At the r²SCAN level, La2ScIr4Si3 (space group P-4m2) shows a computed energy band gap of 0.0 eV. At the HSE level, Sc2In2Al3N7 (scandium indium aluminum nitride) (space group #8) (uniaxial strain ε = -0.8% along [010]) shows a computed energy band gap of 3.0 eV. According to HSE, ScNbCo4 intermetallic (space group #216) has a computed energy band gap of 0.0 eV. At the HLE17 level, BaCaAu2P2 (barium calcium gold phosphide) (space group #164) shows a computed energy band gap of 0.0 eV. At the DD-RSH-CAM level, CsAgBr2 (cesium silver bromide) (space group #166) shows a computed energy band gap of 5.1 eV. At the r²SCAN level, B2CTh (space group #166) shows a computed energy band gap of 0.0 eV. According to rVV10, a sheet of CuF3 (space group C2/m) (1 layer) has a computed energy band gap of 0.9 eV. According to HSE, AgMgInF6 (silver magnesium indium fluoride) (space group #102) has a computed energy band gap of 3.6 eV. According to HSE12s, CoPtPdCu intermetallic (space group #216) has a computed energy band gap of 0.0 eV. According to PBEsol+DMFT, AgCo4Sn intermetallic (space group #216) has a computed energy band gap of 0.0 eV. According to r2SCAN+rVV10, BaHgS2 (barium mercury sulfide) (space group #26) has a computed energy band gap of 1.4 eV. According to HSE, RhAs4 (rhodium arsenide) (space group #14) has a computed energy band gap of 0.0 eV. According to DFT-LDA, Ag2CuAl intermetallic (space group #99) has a computed energy band gap of 0.0 eV. According to r²SCAN, Y3Cu2Al7 (space group R-3m) has a computed energy band gap of 0.0 eV. According to SOGGA, PdTaF6 (palladium tantalum fluoride) (space group #225) (pressurized to 2 GPa) has a computed energy band gap of 0.0 eV. According to HSE, C6H7Br2N (space group P21/c) has a computed energy band gap of 3.7 eV.